Calculated properties

[r2SCAN meta-GGA] Cu2Au8Al3 (Cmmm): E_hull = 69 meV per atom, atomisation energy per atom = 3.71 eV/atom, N(EF) = 0.30 per eV per atom, unenhanced Sommerfeld coefficient γ = 9.2 mJ/(mol K²), ρ = 13.31 g cm⁻³, E_form (SOC) = -0.191 eV/atom
[r2SCAN+rVV10] Tl₂ThPuSe₄ (No. 10): E_hull = 74 meV per atom, atomisation energy per atom = 4.59 eV/atom, N(EF) = 0.24 per eV per atom, unenhanced Sommerfeld coefficient γ = 4.48 mJ/(mol K²), ρ = 8.21 g cm⁻³, E_form (SOC) = -1.333 eV/atom